Calculations on tetragonal Ga2TeSe2 (I4_1md) with r²SCAN+rVV10, harmonic yield a highest frequency in the r²SCAN phonon dispersion of 295 cm-1, a lattice vibrational entropy (r2SCAN, T = 298 K) of 192.5 J/(mol K), a r²SCAN minimum phonon frequency (negative if imaginary, otherwise set to 0) of 0 cm-1, a square root of the one-axis MSD of tellurium atoms at 0 K calculated with the r²SCAN functional of 0.0473 Å, a r2SCAN Te-projected mean phonon frequency ⟨ω⟩ of 92 cm-1 and a mean force constant of Te (r2SCAN) of 96 N/m.
Calculations on rhombohedral ScRh4Sn2 (R-3m) with r2SCAN meta-GGA yield a convex hull distance ΔE_hull of 61 meV/atom, an atomisation energy per atom of 5.25 eV per atom, a total density of states (TDOS) at EF of 0.27 per eV per atom, a γ_bare of 4.41 mJ/(mol K²), a ρ of 9.53 g/cm³ and a SOC-corrected formation energy of -0.632 eV per atom.
With r²SCAN, quasi-harmonic to first order, at constant pressure, with the electrons' part, if any, we obtain for cubic Cs2KFeF6 (Fm-3m) a r2SCAN isobaric heat capacity at 300 K of 234 J/(mol K).
Calculations on orthorhombic LaZn2Al (Cmcm) with r2SCAN meta-GGA yield a convex hull distance ΔE_hull of 37 meV/atom, an atomisation energy per atom of 3.05 eV per atom, a total density of states (TDOS) at EF of 0.28 per eV per atom, a γ_bare of 2.64 mJ/(mol K²) and a ρ of 5.97 g/cm³.
With r²SCAN+rVV10, we obtain for monoclinic KLiTiSe3 (C2/c) a vibrational entropy at 50 K of 33.6 J/(mol K), a vibrational entropy at 100 K of 87.0 J/(mol K), a vibrational entropy at 200 K of 167.4 J/(mol K), a vibrational entropy at 298 K of 222.0 J/(mol K), a vibrational entropy at 600 K of 322.8 J/(mol K) and a vibrational entropy at 1000 K of 398.4 J/(mol K).
With r²SCAN+rVV10, we obtain for amorphous silicon boron oxynitride (Si0.8B0.2O0.438N0.975) (remark: a learned potential made the glass) a phonon entropy Sph (T = 300 K) of 1.24 k_B per atom and a zero point energy EZP of 115 meV/atom.
With r2SCAN meta-GGA, we obtain for tetragonal Ti6In2N (I4/mmm) a convex hull distance ΔE_hull of 38 meV/atom, an atomisation energy per atom of 4.81 eV per atom, a total density of states (TDOS) at EF of 0.55 per eV per atom, a γ_bare of 11.70 mJ/(mol K²) and a ρ of 6.07 g/cm³.
Calculations on orthorhombic CaMo2O4 (Pmmn) with r²SCAN+U yield a vibrational entropy at 50 K of 7.0 J/(mol K), a vibrational entropy at 100 K of 29.4 J/(mol K), a vibrational entropy at 200 K of 84.0 J/(mol K), a vibrational entropy at 298 K of 133.0 J/(mol K), a vibrational entropy at 600 K of 239.4 J/(mol K) and a vibrational entropy at 1000 K of 324.8 J/(mol K).